Calculated properties

Formula	Symmetry	Method	Result
Na2MgSnSe4	Pmn21	r2SCAN+rVV10	net magnetization 0.0 Bohr magnetons per atom
hcp platinum hydride	-	r2SCAN meta-GGA	D_calc 18.01 g/cm^3; energy relative to competing phases 280 meV atom⁻¹; cohesive energy (E_coh) 3.73 eV atom⁻¹; total density of states (TDOS) at EF 0.24 per eV per atom
Cl4 I2 K2 Te1	Pnnm	r2SCAN+rVV10	ΔEf -1.2 eV atom⁻¹
ordered Cd0.5Zn0.5O(103) slab	I-42d	r2SCAN+rVV10	specific surface energy 1.3 J/m²